{"compound": "CaNiAsN", "space_group": "P4/nmm, no. 129", "method": "DFT-r2SCAN", "volume of the unit cell (8 atoms) [Å³]": 118.0}
{"compound": "ScF3", "space_group": "Pm-3m, no. 221", "method": "DFT-PBE", "volume of the unit cell (Z = 1) [Å³]": 67.41}
{"compound": "Cs3AsSe4", "space_group": "Pnma", "method": "HSE06+D3", "volume of the unit cell (Z = 4) [Å³]": 1158}
{"compound": "ZrAuAg2", "space_group": "I4/mmm", "method": "HISS", "volume of the unit cell (8 atoms) [Å³]": 146.1, "volume per atom [Å³]": 18.26}
{"compound": "ZrRuSi2", "space_group": "Pmc21", "method": "PET-MAD-S 1.6 (machine-learned potential)", "volume of the unit cell [Å³]": 126.3, "number of formula units Z": 2}
{"compound": "cristobalite-like BPO4", "method": "MACE-MPA-0 (machine-learned potential)", "volume of the unit cell (Z = 2) [Å³]": 132.8}
{"compound": "AgAuZnGeTe4", "space_group": "I-4", "method": "PET-OMAD-S (machine-learned potential)", "volume of the unit cell (Z = 2) [Å³]": 476.5, "volume per atom [Å³]": 29.78}
{"compound": "Mg15BeSn16P32", "space_group": "P-4, no. 81", "method": "r2SCANh", "volume of the unit cell [Å³]": 1569, "number of formula units Z": 1, "volume per atom [Å³]": 24.52}
{"compound": "NiSeS", "space_group": "P2_13, no. 198", "method": "DFT-r2SCAN", "volume of the unit cell (12 atoms) [Å³]": 201.8}
{"compound": "anatase-type ZrO2", "method": "PET-MAD-S 1.6+D3(BJ) (machine-learned potential)", "volume of the unit cell (Z = 4) [Å³]": 171.5}
{"compound": "Cd2ZnSe2Te", "space_group": "Imm2, no. 44", "method": "DFT-HSE06", "volume of the unit cell (Z = 2) [Å³]": 347.4}
{"compound": "MgO", "method": "DFT-r2SCAN", "volume of the unit cell [Å³]": 74.80, "number of formula units Z": 4}
{"compound": "Ca2SF2", "space_group": "P-3m1, no. 164", "method": "r2SCAN+rVV10", "volume of the unit cell [Å³]": 85.30, "number of formula units Z": 1}
{"compound": "Li8SiGeO8", "space_group": "Amm2, no. 38", "method": "DFT-PBEsol", "volume of the unit cell [Å³]": 333.7, "number of formula units Z": 2, "volume per atom [Å³]": 9.270}
{"compound": "W2O3Se3", "space_group": "Cmm2", "method": "PET-MAD-S 1.6 (machine-learned potential)", "volume of the unit cell [Å³]": 444.8, "number of atoms in the cell": 16, "volume per atom [Å³]": 27.80}
{"compound": "Lu2Ru3Si5", "space_group": "Ibam, no. 72", "method": "PET-OMat-S (machine-learned potential)", "volume of the unit cell [Å³]": 640.5, "number of atoms in the cell": 40}
{"compound": "W3Mo", "space_group": "Immm", "method": "DFT-r2SCAN", "volume of the unit cell [Å³]": 126.8, "number of formula units Z": 2}
{"compound": "CaYGeH", "space_group": "P-6m2, no. 187", "method": "DFT (LDA)", "volume of the unit cell [Å³]": 83.38, "number of atoms in the cell": 4}
{"compound": "beta-Mg2Si", "method": "DFT-r2SCAN", "volume of the unit cell (Z = 4) [Å³]": 253.4}
{"compound": "SnGe4Se3Te2", "space_group": "I4mm, no. 107", "method": "PET-MAD-S 1.6 (machine-learned potential)", "volume of the unit cell [Å³]": 518.0, "number of formula units Z": 2}
{"compound": "Ru2Cu3Al5", "space_group": "C2/m", "method": "DFT-PBEsol", "volume of the unit cell (20 atoms) [Å³]": 277.4, "volume per atom [Å³]": 13.87}
{"compound": "MgZn2O3", "space_group": "P3m1, no. 156", "method": "DFT-PBEsol", "volume of the unit cell [Å³]": 70.87, "number of atoms in the cell": 6, "volume per atom [Å³]": 11.81}
{"compound": "Ti3AlC2 MAX phase", "method": "DFT-PBE", "volume of the unit cell [Å³]": 153.1, "number of atoms in the cell": 12}
{"compound": "AcY2Tl3Te6", "space_group": "C2/m, no. 12", "method": "DFT-HSE06", "volume of the unit cell [Å³]": 884.1, "number of formula units Z": 2}
{"compound": "ScBr2I", "space_group": "C2/m, no. 12", "method": "PET-OMat-S+D3(BJ) (machine-learned potential)", "volume of the unit cell [Å³]": 525.4, "number of atoms in the cell": 16}
{"compound": "CdInAlO4", "space_group": "Imma, no. 74", "method": "SevenNet-0 (machine-learned potential)", "volume of the unit cell (Z = 4) [Å³]": 352.2, "volume per atom [Å³]": 12.58}
{"compound": "Zn3Cd2In2S8", "space_group": "F222, no. 22", "method": "DFT-r2SCAN", "volume of the unit cell [Å³]": 1390, "number of formula units Z": 4}
{"compound": "GaAl2As3", "space_group": "I-4m2", "method": "DFT-PBE", "volume of the unit cell [Å³]": 284.6, "number of formula units Z": 2, "volume per atom [Å³]": 23.72}
{"compound": "Y2Ru2Al", "space_group": "Immm, no. 71", "method": "DFT-r2SCAN", "volume of the unit cell (Z = 2) [Å³]": 200.5, "volume per atom [Å³]": 20.05}
{"compound": "Ge2SSe", "space_group": "P21/c", "method": "rVV10", "volume of the unit cell [Å³]": 379.0, "number of formula units Z": 4}
{"compound": "Hg2SSe", "space_group": "P3m1, no. 156", "method": "DFT-r2SCAN", "volume of the unit cell [Å³]": 111.7, "number of formula units Z": 1, "volume per atom [Å³]": 27.92}
{"compound": "cubic BP", "method": "MACE-MPA-0 (machine-learned potential)", "volume of the unit cell [Å³]": 92.87, "number of atoms in the cell": 8}